Calculated properties

## LaZn2In2 (space group I4/mmm)
r²SCAN results
plasma frequency ωp: 4.56 eV
root-mean-square Fermi velocity: 7.82 ×10⁵ m/s
product of electrical resistivity ρ and carrier mean free path λ: 20.2 ×10⁻¹⁶ Ω m²
minimum unscreened plasma frequency: 3.51 eV
maximum plasma energy ħω_p: 5.00 eV
electrical resistivity times electron mean free path (ρ·λ) for transport along the best axis: 17.6 ×10⁻¹⁶ Ω m²